V$_2$Ni$_3$ (No. 63) by DFT-PBEsol -> unit cell volume (Z = 4) 226.1 Å³, volume per atom 11.30 Å³
CaTaGe (P4/nmm) by PET-OMat-S (machine-learned potential) -> unit cell volume 134.1 Å³, number of formula units Z 2
Ni$_5$RuAl$_6$ (No. 65) by vdW-DF3-opt1 -> unit cell volume (Z = 2) 289.0 Å³
Pb4CdTe2S3 (Immm) by DFT-r2SCAN -> unit cell volume 577.8 Å³, number of formula units Z 2
CsGaTe2 (C2) by DFT-PBEsol -> unit cell volume 729.5 Å³, number of atoms in the cell 16, volume per atom 45.60 Å³
LaVGe (No. 139) by DFT-r2SCAN -> unit cell volume 281.6 Å³, number of formula units Z 4
AgCd2GaO4 (I-42m) by DFT-r2SCAN -> unit cell volume (Z = 2) 237.4 Å³, volume per atom 14.84 Å³
trigonal YOF by r²SCAN+rVV10 -> unit cell volume (hexagonal axes, Z = 6) 233.8 Å³
rock-salt TiC (Fm-3m) by DFT-r2SCAN -> unit cell volume 81.05 Å³, number of atoms in the cell 8
BiFeO$_3$ (No. 161) by DFT-PBEsol (remark: not the ground state) -> unit cell volume (hexagonal axes) 345.5 Å³, number of atoms in the cell 30
TiO$_2$ (No. 194) by DFT-PBEsol -> unit cell volume (12 atoms) 291.1 Å³
Sr3Ti2MoO9 (C2/m) by r²SCAN+U -> unit cell volume 368.7 Å³, number of formula units Z 2
AlV$_3$O$_6$ (No. 6) by DFT-PBEsol -> unit cell volume (Z = 1) 99.38 Å³
Sr$_3$GeSe (No. 156) by DFT-PBEsol -> unit cell volume (5 atoms) 168.6 Å³
InGaAsSb (No. 156) by DFT-r2SCAN -> unit cell volume 114.7 Å³, number of formula units Z 1
Sr3LaScN4 (P-1) by DFT-r2SCAN -> unit cell volume (18 atoms) 347.6 Å³
L10 NiCu (P4/mmm) by MACE-MPA-0 (machine-learned potential) -> unit cell volume 22.93 Å³, number of atoms in the cell 2, volume per atom 11.47 Å³
ZrTiSi2 (Cmmm) by DFT (LDA) -> unit cell volume (8 atoms) 124.6 Å³
Ca$_2$RuIrO$_6$ (No. 12) by DFT-r2SCAN -> unit cell volume (20 atoms) 226.5 Å³
W$_2$PtGa$_5$ (No. 123) by PET-OMat-S (machine-learned potential) -> unit cell volume (Z = 1) 126.1 Å³
Li$_4$Au$_2$AlPb (No. 160) by PET-OMAD-S (machine-learned potential) -> unit cell volume (hexagonal axes, Z = 3) 390.4 Å³, volume per atom 16.27 Å³
Hg$_8$S$_7$Se (No. 156) by Stillinger-Weber (force field) -> unit cell volume 407.6 Å³, number of atoms in the cell 16
GeY$_2$Te$_4$ (No. 119) by DFT-r2SCAN -> unit cell volume (Z = 2) 455.5 Å³
scheelite-type BaWO$_4$ (No. 88) by DFT (LDA) -> unit cell volume 378.8 Å³, number of formula units Z 4